## La4O4Se3 in Amm2
DFT-r2SCAN results
high-frequency dielectric constant ε∞: 7.12
lattice contribution to the permittivity ε_latt: 16.6
refr. index: 2.67
linear birefringence: 1.087
sub-gap reflectivity R: 0.207
electronic polarizability αe: 37.3 Å³ per formula unit

## Ba3Sr3As4P2 in P-62m
r2SCAN and r2SCAN+rVV10 results
high-frequency dielectric constant ε∞: 7.47
lattice contribution to the permittivity ε_latt: 5.03
refr. index: 2.73
linear birefringence: 0.627
sub-gap reflectivity R: 0.216
electronic polarizability αe: 63.2 Å³ per formula unit

## AgAlP2S6 in Fdd2
DFT-r2SCAN results
high-frequency dielectric constant ε∞: 5.12
lattice contribution to the permittivity ε_latt: 4.61
refr. index: 2.26
linear birefringence: 0.323
sub-gap reflectivity R: 0.150
electronic polarizability αe: 30.9 Å³ per formula unit

## KBiP2S6 in P2_1
DFT-HSE06 results
high-frequency dielectric constant ε∞: 5.24
refr. index: 2.29
linear birefringence: 0.157
sub-gap reflectivity R: 0.153
electronic polarizability αe: 35.1 Å³ per formula unit

## BaFe(AsO4)2 in C2/m
DFT-HSE06 results
high-frequency dielectric constant ε∞: 4.13
refr. index: 2.03
linear birefringence: 0.242
sub-gap reflectivity R: 0.116
electronic polarizability αe: 20.7 Å³ per formula unit

## ScSnTaO6 in P4_2nm
DFT-HSE06 results
high-frequency dielectric constant ε∞: 4.23
refr. index: 2.06
linear birefringence: 0.113
sub-gap reflectivity R: 0.119
electronic polarizability αe: 13.3 Å³ per formula unit

## Ba2B2O5 in P-1
DFT-HSE06 results
high-frequency dielectric constant ε∞: 2.77
refr. index: 1.67
linear birefringence: 0.083
sub-gap reflectivity R: 0.062
electronic polarizability αe: 12.6 Å³ per formula unit

## MnB2O4 in P2_1/c
DFT-HSE06 results
high-frequency dielectric constant ε∞: 3.22
refr. index: 1.79
linear birefringence: 0.024
sub-gap reflectivity R: 0.081
electronic polarizability αe: 5.92 Å³ per formula unit

## Ba4Bi2O9 in P-1
DFT-HSE06 results
high-frequency dielectric constant ε∞: 4.29
refr. index: 2.07
linear birefringence: 0.043
sub-gap reflectivity R: 0.122
electronic polarizability αe: 32.8 Å³ per formula unit

## BaCa6V4O17 in R-3m
DFT-r2SCAN results
high-frequency dielectric constant ε∞: 3.59
lattice contribution to the permittivity ε_latt: 14.6
refr. index: 1.89
linear birefringence: 0.022
sub-gap reflectivity R: 0.095
electronic polarizability αe: 43.8 Å³ per formula unit

## Sr4Hf3IrO12 in P-1
PBEsol+U results
high-frequency dielectric constant ε∞: 5.83
lattice contribution to the permittivity ε_latt: 22.9
refr. index: 2.42
linear birefringence: 0.190
sub-gap reflectivity R: 0.172
electronic polarizability αe: 38.7 Å³ per formula unit

## La2GeS5 in P21/c
DFT-HSE06 results
high-frequency dielectric constant ε∞: 6.17
refr. index: 2.48
linear birefringence: 0.104
sub-gap reflectivity R: 0.181
electronic polarizability αe: 29.0 Å³ per formula unit

## BaMn2Si2O7 in C2/c
r2SCAN+U and HSE06 results
high-frequency dielectric constant ε∞: 2.95
lattice contribution to the permittivity ε_latt: 7.24
refr. index: 1.72
linear birefringence: 0.029
sub-gap reflectivity R: 0.070
electronic polarizability αe: 15.6 Å³ per formula unit

## Cs3MnO3 in P-1
DFT-HSE06 results
high-frequency dielectric constant ε∞: 3.37
refr. index: 1.83
linear birefringence: 0.142
sub-gap reflectivity R: 0.087
electronic polarizability αe: 17.4 Å³ per formula unit

## K2W2O7 in P21/c
DFT-r2SCAN results
high-frequency dielectric constant ε∞: 3.80
lattice contribution to the permittivity ε_latt: 13.0
refr. index: 1.95
linear birefringence: 0.261
sub-gap reflectivity R: 0.104
electronic polarizability αe: 18.5 Å³ per formula unit

## tetragonal KSbF6 in P4_2/mcm
DFT-HSE06 results
high-frequency dielectric constant ε∞: 1.86
refr. index: 1.36
linear birefringence: 0.003
sub-gap reflectivity R: 0.024
electronic polarizability αe: 7.06 Å³ per formula unit

## K2UBr5 in Pnma
r2SCAN+U and PBEsol+U results
high-frequency dielectric constant ε∞: 3.49
lattice contribution to the permittivity ε_latt: 4.15
refr. index: 1.87
linear birefringence: 0.051
sub-gap reflectivity R: 0.092
electronic polarizability αe: 28.5 Å³ per formula unit

## monoclinic Li2MnO3
DFT-HSE06 results
high-frequency dielectric constant ε∞: 4.78
refr. index: 2.19
linear birefringence: 0.420
sub-gap reflectivity R: 0.139
electronic polarizability αe: 6.57 Å³ per formula unit

## BaMgTe2 in Pnma
DFT-HSE06 results
high-frequency dielectric constant ε∞: 6.15
refr. index: 2.48
linear birefringence: 0.079
sub-gap reflectivity R: 0.181
electronic polarizability αe: 21.0 Å³ per formula unit

## Pr(SO4)Cl in P2_1/c
DFT-HSE06 results
high-frequency dielectric constant ε∞: 3.01
refr. index: 1.74
linear birefringence: 0.031
sub-gap reflectivity R: 0.072
electronic polarizability αe: 10.2 Å³ per formula unit

## weberite-type Ag2MgFeF7
DFT-HSE06 results
high-frequency dielectric constant ε∞: 2.50
refr. index: 1.58
linear birefringence: 0.016
sub-gap reflectivity R: 0.051
electronic polarizability αe: 11.5 Å³ per formula unit

## BaAl4O7 in Pnma
DFT-r2SCAN results
high-frequency dielectric constant ε∞: 2.79
lattice contribution to the permittivity ε_latt: 10.4
refr. index: 1.67
linear birefringence: 0.005
sub-gap reflectivity R: 0.063
electronic polarizability αe: 14.5 Å³ per formula unit

## SrAl2Se2S2 in Cccm
r2SCAN and r2SCAN+rVV10 results
high-frequency dielectric constant ε∞: 4.61
lattice contribution to the permittivity ε_latt: 3.66
refr. index: 2.15
linear birefringence: 0.172
sub-gap reflectivity R: 0.133
electronic polarizability αe: 22.8 Å³ per formula unit

## KPO2F2 in Pnma
DFT-r2SCAN results
high-frequency dielectric constant ε∞: 2.02
lattice contribution to the permittivity ε_latt: 3.03
refr. index: 1.42
linear birefringence: 0.035
sub-gap reflectivity R: 0.030
electronic polarizability αe: 5.59 Å³ per formula unit